| crystal | method | remark | result |
|---|---|---|---|
| F-43m InAs(110) on I4/mmm Ba2ZnN2(110) | r2SCAN+rVV10 | - | work of separation 0.74 J/m²; shortest distance across 1.93 Å; interface dipole 1.82 eV |
| L12 NbRh3 (110)/orthorhombic ScAlN2 (110) [wurtzite (10-10)] interface | r2SCAN+rVV10 | this method failed a lab check: work of separation | work of separation 2.76 J/m² |
| wurtz-stannite Cu2HgSiSe4 (110)/zircon-type CaCrO4 (110) interface | r2SCAN+rVV10 | - | work of separation 0.400 J/m²; shortest distance across 1.99 Å; interface dipole -0.659 eV |
| rock-salt TbAs (100)/CrB-type NiB (010) interface | r2SCAN+rVV10 | - | work of separation 1.69 J/m²; shortest distance across 2.57 Å; contact potential -1.14 eV |
| trigonal Li2ZrF6 (10-10)/rhombohedral Ga2O3 (10-11) interface | r2SCAN+rVV10 | - | work of separation 0.920 J/m²; shortest distance across 1.84 Å; interface dipole -1.06 eV |
| TiN (001) on NbC (001) | r2SCAN+rVV10 | - | work of separation 1.29 J/m²; work of adhesion (at most twice the metal's surface energy) 1.29 J/m²; contact angle 106 degrees; spacing 2.48 Å |
| rhombohedral CuGaO2 (01-12)/cubic PbSe (100) interface | r2SCAN+rVV10 | - | work of separation 0.70 J/m²; shortest distance across 2.69 Å; interface dipole 0.57 eV |
| P21/m Y2S3(10-1) on F-43m CdTe(110) | r2SCAN+rVV10 | - | work of separation 0.429 J/m²; shortest distance across 2.50 Å; interface dipole -0.173 eV |
| Td-WTe2 (001)/tetragonal NbPd3 (101) interface | r2SCAN+rVV10 | - | work of separation 1.62 J/m²; shortest distance across 2.54 Å; contact potential 0.05 eV |
| R-3m KNdTe2(10-14) on P-4m2 InGaSb2(100) [zincblende (110)] | r2SCAN+rVV10 | - | work of separation 0.476 J/m²; shortest distance across 2.98 Å; interface dipole -0.662 eV |
| Ag (111) on La-ended La2SiO5 (010) | r2SCAN+rVV10 | this method failed a lab check: a work of adhesion's change between two substrates | work of separation 0.65 J/m²; work of adhesion (at most twice the metal's surface energy) 0.65 J/m²; contact angle 118 degrees |
| Pd(001) on SnO2(101) (rutile structure) | r2SCAN+rVV10 | this method failed a lab check: a work of adhesion's change between two substrates | work of separation 1.92 J/m²; work of adhesion (at most twice the metal's surface energy) 1.92 J/m²; contact angle 95 degrees |